First-principles data

CaPO3 (P21/c), at 300 K
functional: r²SCAN
phonon frequency below which 50% of the heat is carried for a grain size of 100 nm: 66 cm⁻¹
phonon frequency below which 90% of the heat is carried for a grain size of 100 nm: 165 cm⁻¹